crystal  space group  case  method  remark  result
ordered GaP₀.₄Sb₀.₆  Imm2, orthorhombic  -  r2SCAN+D3(BJ)-ATM  doubtful  mean electron mass 0.08 m_e
Pt2CuZn3  P-3m1  -  r²SCAN  -  resistivity times mean free path along worst axis 12.8 ×10⁻¹⁶ Ω m²
hexagonal MgTe (101̄0)/trigonal SrMg₂N₂ (101̄1) junction  -  -  r2SCAN+rVV10 with HSE06 band edges  -  valence offset (film less substrate) -1.01 eV; conduction offset (film less substrate) -0.84 eV
ordered Hf₀.₅Ti₀.₅As₀.₅Sb₀.₅  P3m1, trigonal  P3m1 order with 12% unlike pairs  HSE12  -  theoretical band gap 0.00 eV